DFT results

| Crystal | Symmetry | Method | Result |
|---|---|---|---|
| InGa3PBi3 | Pmm2, #25 | AM05 | cell volume (Z = 1) 241.3 Å³ |
| MgZnSeS | P3m1, #156 | r2SCAN meta-GGA | cell volume 91.20 Å³; number of formula units Z 1 |
| Sr2Pd3Ge4Si | P-4m2, #115 | r2SCAN meta-GGA | cell volume (Z = 1) 197.8 Å³ |
| InRe4C14O14I3 | P-1, #2 | r²SCAN+rVV10 | cell volume 1475 Å³; number of formula units Z 2 |
| TiNbB4 | Immm, #71 | DFT (PBEsol) | cell volume 105.0 Å³; number of atoms in the cell 12; volume per atom 8.748 Å³ |
| LiRhNiIn | F-43m, #216 | DFT (PBEsol) | cell volume 220.9 Å³; number of atoms in the cell 16 |
| tetragonal lanthanum oxide chloride | - | RPBE | cell volume 125.2 Å³; number of formula units Z 2 |
| CoCuO4 | Cmmm, #65 | MACE-MPA-0 (machine-learned potential) | cell volume 114.1 Å³; number of formula units Z 2; volume per atom 9.511 Å³ |
| BaZnGe3 | I4mm, #107 | HSE06 hybrid DFT | cell volume (10 atoms) 226.8 Å³; volume per atom 22.68 Å³ |
| Cu4MnTe2Se2 | C2, #5 | PET-OMat-S (machine-learned potential) | cell volume 389.6 Å³; number of formula units Z 2 |
| chalcopyrite cadmium silicon diphosphide | - | PET-OMat-S (machine-learned potential) | cell volume 346.7 Å³; number of atoms in the cell 16 |
| In | Im-3m | PET-OMat-S (machine-learned potential) | cell volume 55.31 Å³; number of atoms in the cell 2 |
| BaLa2Pt | R-3m, #166 | vdW-DF-cx | cell volume (hexagonal axes) 441.3 Å³; number of formula units Z 3 |
| La3Rh2Zn | P4/mmm, #123 | r2SCAN meta-GGA | cell volume (Z = 1) 144.7 Å³; volume per atom 24.11 Å³ |
| Ca2HgZnS4 | R3m | vdW-DF2 | cell volume (hexagonal axes) 693.1 Å³; number of formula units Z 3 |
| Li2BaCaH6 | P4/mmm, #123 | DFT (PBEsol) | cell volume (10 atoms) 107.0 Å³ |